DFT results

At the r2SCAN+D4 level, monoclinic InAl₃P₄ in #8 shows a conventional cell volume of 344.7 Å³ and a number of formula units Z of 2.

According to r2SCAN, monoclinic Cs₄NaSnWO₃F₉ in #6 has a conventional cell volume of 360.4 Å³ and a number of formula units Z of 1.

According to mBEEF, orthorhombic LaAu₂ZnGa in #22 has a conventional cell volume (Z = 4) of 414.1 Å³ and a volume per atom of 20.71 Å³.

At the HSEsol level, tetragonal PbTiO₃ in #99 shows a conventional cell volume (Z = 1) of 63.30 Å³.

At the PBEsol level, orthorhombic InAl₃As₄ in #38 shows a conventional cell volume of 386.2 Å³ and a number of formula units Z of 2.

At the r2SCAN level, tetragonal SnF₄ in #109 shows a conventional cell volume of 267.5 Å³ and a number of atoms in the cell of 20.

At the r2SCAN level, cubic MgAg₂Cd in #225 shows a conventional cell volume of 292.8 Å³ and a number of formula units Z of 4.

According to OFR2, tetragonal Hf₂Si in #140 has a conventional cell volume (12 atoms) of 218.4 Å³ and a volume per atom of 18.20 Å³.

According to r2SCAN, rhombohedral BiGaO₃ in #161 has a conventional cell volume (hexagonal axes, 30 atoms) of 363.9 Å³.

At the MACE-MPA-0 (machine-learned potential) level, cubic K₂TlCrF₆ in #225 shows a conventional cell volume of 762.6 Å³ and a number of atoms in the cell of 40.

At the MACE-MPA-0 (machine-learned potential) level, AgAl3 in P-6m2 shows a conventional cell volume (4 atoms) of 66.80 Å³ and a volume per atom of 16.70 Å³.

At the r2SCAN level, monoclinic GaAl₃O₆ in #7 shows a conventional cell volume of 175.6 Å³, a number of formula units Z of 2 and a volume per atom of 8.780 Å³.

According to r2SCAN+rVV10, ZnSnS in P3 has a conventional cell volume of 1748 Å³ and a number of formula units Z of 24.

At the r2SCAN+rVV10 level, rhombohedral Sr₄CaO₅ in #166 shows a conventional cell volume (hexagonal axes) of 488.7 Å³ and a number of formula units Z of 3.

At the r2SCAN level, orthorhombic YSn in #62 shows a conventional cell volume (Z = 4) of 220.2 Å³.

At the r2SCAN level, cubic HoNi₄Au in #216 shows a conventional cell volume (Z = 4) of 327.6 Å³.

According to EAM (force field), Co2NiPt3 in P3m1 has a conventional cell volume of 77.24 Å³, a number of atoms in the cell of 6 and a volume per atom of 12.87 Å³.

At the r2SCAN level, rhombohedral Y₂CoTi₂N₅ in #166 shows a conventional cell volume (hexagonal axes, 30 atoms) of 372.3 Å³.

According to r2SCAN, rhombohedral CaYHf₃N₅ in #160 has a conventional cell volume (hexagonal axes, 60 atoms) of 760.8 Å³.

According to WC, Mg4ZnCdSe6 in C2/m has a conventional cell volume (Z = 2) of 497.6 Å³.

At the PBE level, tetragonal Hf₂CuSb₃ in #115 shows a conventional cell volume (Z = 1) of 131.9 Å³.

At the r2SCAN level, hexagonal Ca₃AuSi₄ in #174 shows a conventional cell volume (Z = 1) of 181.1 Å³.

At the HSE06+D3 level, orthorhombic Cu₅Se₃ in #59 shows a conventional cell volume of 261.3 Å³, a number of atoms in the cell of 16 and a volume per atom of 16.33 Å³.

At the r2SCAN level, hcp Sc in #194 shows a conventional cell volume of 49.81 Å³ and a number of atoms in the cell of 2.